Simulation summary

r2SCAN gives Fe2TaGe in Fm-3m, #225 a Fe 3d partial density of states at the Fermi level per eV per Fe atom of 0.36, a Ta 5d partial density of states at the Fermi level per eV per Ta atom of 0.13, a Ge 4s partial density of states at the Fermi level per eV per Ge atom of 0.009 and a Ge 4p partial density of states at the Fermi level per eV per Ge atom of 0.10.

r2SCAN gives La2NiCuCd4 in Amm2, #38 a La 5d partial density of states at the Fermi level per eV per La atom of 0.64, a La 4f partial density of states at the Fermi level per eV per La atom of 0.077, a Ni 3d partial density of states at the Fermi level per eV per Ni atom of 0.30, a Cu 3d partial density of states at the Fermi level per eV per Cu atom of 0.040 and a Cd 4d partial density of states at the Fermi level per eV per Cd atom of 0.007.

r2SCAN predicts that NiPd3Zn in C2/c, #15 has a Ni 3d partial density of states at the Fermi level per eV per Ni atom of 1.48, a Pd 4d partial density of states at the Fermi level per eV per Pd atom of 0.52 and a Zn 3d partial density of states at the Fermi level per eV per Zn atom of 0.010.

r2SCAN predicts that Ce2NpN4 in Pbam, #55 has a Ce 5d partial density of states at the Fermi level per eV per Ce atom of 0.084, a Ce 4f partial density of states at the Fermi level per eV per Ce atom of 1.38, a Np 6d partial density of states at the Fermi level per eV per Np atom of 0.026, a Np 5f partial density of states at the Fermi level per eV per Np atom of 0.27 and a N 2p partial density of states at the Fermi level per eV per N atom of 0.014.

r2SCAN predicts that YSc3Ir4 in P4/mmm, #123 has an Y 4d partial density of states at the Fermi level per eV per Y atom of 0.11, a Sc 3d partial density of states at the Fermi level per eV per Sc atom of 0.12 and an Ir 5d partial density of states at the Fermi level per eV per Ir atom of 0.33.

r2SCAN gives Fe2Ni5Ir in Pbam, #55 a Fe 3d partial density of states at the Fermi level per eV per Fe atom of 0.23, a Ni 3d partial density of states at the Fermi level per eV per Ni atom of 0.41 and an Ir 5d partial density of states at the Fermi level per eV per Ir atom of 0.39.

r2SCAN predicts that MgCo3P2 in C2/m, #12 has a Co 3d partial density of states at the Fermi level per eV per Co atom of 0.66 and a P 3p partial density of states at the Fermi level per eV per P atom of 0.18.

r2SCAN predicts that La6AuSn2 in P-62m, #189 has a La 5d partial density of states at the Fermi level per eV per La atom of 0.77, a La 4f partial density of states at the Fermi level per eV per La atom of 0.086, an Au 5d partial density of states at the Fermi level per eV per Au atom of 0.052, a Sn 5s partial density of states at the Fermi level per eV per Sn atom of 0.020 and a Sn 5p partial density of states at the Fermi level per eV per Sn atom of 0.29.

r2SCAN gives La2IrPt3Ga4 in P-4m2, #115 a La 5d partial density of states at the Fermi level per eV per La atom of 0.93, a La 4f partial density of states at the Fermi level per eV per La atom of 0.12, an Ir 5d partial density of states at the Fermi level per eV per Ir atom of 0.40, a Pt 5d partial density of states at the Fermi level per eV per Pt atom of 0.27, a Ga 4s partial density of states at the Fermi level per eV per Ga atom of 0.066 and a Ga 4p partial density of states at the Fermi level per eV per Ga atom of 0.58.

r2SCAN+rVV10 predicts that HfSnSe4 in P2/m has a Hf 5d partial density of states at the Fermi level per eV per Hf atom of 0.061, a Sn 5s partial density of states at the Fermi level per eV per Sn atom of 0.055, a Sn 5p partial density of states at the Fermi level per eV per Sn atom of 0.007 and a Se 4p partial density of states at the Fermi level per eV per Se atom of 0.15.

r2SCAN predicts that Sr3Ni4Sb4 in I-43m, #217 has a Sr 4d partial density of states at the Fermi level per eV per Sr atom of 0.19, a Ni 3d partial density of states at the Fermi level per eV per Ni atom of 0.82, a Sb 5s partial density of states at the Fermi level per eV per Sb atom of 0.052 and a Sb 5p partial density of states at the Fermi level per eV per Sb atom of 0.50.

r2SCAN predicts that Nb2(PO4)3 in C2/c has a Nb 4d partial density of states at the Fermi level per eV per Nb atom of 0.99, a P 3p partial density of states at the Fermi level per eV per P atom of 0.041 and an O 2p partial density of states at the Fermi level per eV per O atom of 0.043.

r2SCAN gives La8Cu2Zn in C2/m, #12 a La 5d partial density of states at the Fermi level per eV per La atom of 0.95, a La 4f partial density of states at the Fermi level per eV per La atom of 0.11, a Cu 3d partial density of states at the Fermi level per eV per Cu atom of 0.099 and a Zn 3d partial density of states at the Fermi level per eV per Zn atom of 0.018.

r2SCAN predicts that Ni2Zn3In in P6/mmm, #191 has a Ni 3d partial density of states at the Fermi level per eV per Ni atom of 0.66, a Zn 3d partial density of states at the Fermi level per eV per Zn atom of 0.010, an In 5s partial density of states at the Fermi level per eV per In atom of 0.12 and an In 5p partial density of states at the Fermi level per eV per In atom of 0.47.

r2SCAN predicts that Ba3Ge2Bi in Pmc2_1, #26 has a Ba 5d partial density of states at the Fermi level per eV per Ba atom of 0.40, a Ge 4s partial density of states at the Fermi level per eV per Ge atom of 0.003, a Ge 4p partial density of states at the Fermi level per eV per Ge atom of 0.49, a Bi 6s partial density of states at the Fermi level per eV per Bi atom of 0.010 and a Bi 6p partial density of states at the Fermi level per eV per Bi atom of 0.42.

r2SCAN predicts that MoCoP in P21/m has a Mo 4d partial density of states at the Fermi level per eV per Mo atom of 0.57, a Co 3d partial density of states at the Fermi level per eV per Co atom of 0.50 and a P 3p partial density of states at the Fermi level per eV per P atom of 0.051.

r2SCAN predicts that NbFe in R-3m, #166 has a Nb 4d partial density of states at the Fermi level per eV per Nb atom of 0.80 and a Fe 3d partial density of states at the Fermi level per eV per Fe atom of 0.53.

r2SCAN+rVV10 predicts that Ge2AsTe4 in C2/m has a Ge 4s partial density of states at the Fermi level per eV per Ge atom of 0.18, a Ge 4p partial density of states at the Fermi level per eV per Ge atom of 0.073, an As 4s partial density of states at the Fermi level per eV per As atom of 0.058, an As 4p partial density of states at the Fermi level per eV per As atom of 0.15, a Te 5s partial density of states at the Fermi level per eV per Te atom of 0.009 and a Te 5p partial density of states at the Fermi level per eV per Te atom of 0.36.

r2SCAN predicts that MnNi4Au in F-43m, #216 has a Mn 3d partial density of states at the Fermi level per eV per Mn atom of 0.43, a Ni 3d partial density of states at the Fermi level per eV per Ni atom of 1.00 and an Au 5d partial density of states at the Fermi level per eV per Au atom of 0.11.

r2SCAN gives Ta6WFe in I4/mmm, #139 a Ta 5d partial density of states at the Fermi level per eV per Ta atom of 0.60, a W 5d partial density of states at the Fermi level per eV per W atom of 0.50 and a Fe 3d partial density of states at the Fermi level per eV per Fe atom of 0.60.

r2SCAN gives Mg2ZnAl2 in C2/c, #15 a Zn 3d partial density of states at the Fermi level per eV per Zn atom of 0.009 and an Al 3p partial density of states at the Fermi level per eV per Al atom of 0.28.

r2SCAN predicts that Hf2Fe3Pt in P6_3/mmc, #194 has a Hf 5d partial density of states at the Fermi level per eV per Hf atom of 0.26, a Fe 3d partial density of states at the Fermi level per eV per Fe atom of 0.35 and a Pt 5d partial density of states at the Fermi level per eV per Pt atom of 0.15.

r2SCAN gives 2H-Ce2Ni7 a Ce 5d partial density of states at the Fermi level per eV per Ce atom of 0.53, a Ce 4f partial density of states at the Fermi level per eV per Ce atom of 1.47 and a Ni 3d partial density of states at the Fermi level per eV per Ni atom of 0.69.

r2SCAN gives LaAgAuGe2 in I-4m2 a La 5d partial density of states at the Fermi level per eV per La atom of 0.40, a La 4f partial density of states at the Fermi level per eV per La atom of 0.092, an Ag 4d partial density of states at the Fermi level per eV per Ag atom of 0.059, an Au 5d partial density of states at the Fermi level per eV per Au atom of 0.075, a Ge 4s partial density of states at the Fermi level per eV per Ge atom of 0.029 and a Ge 4p partial density of states at the Fermi level per eV per Ge atom of 0.25.